Computed values

r²SCAN run on intermetallic Cr2Ni9Sn [No. 123] finished: total DOS at the Fermi energy calculated with SOC = 0.98 per eV per atom
r²SCAN run on BaPuAu2Sn2 [P-3m1] finished: total DOS at the Fermi energy calculated with SOC = 0.49 per eV per atom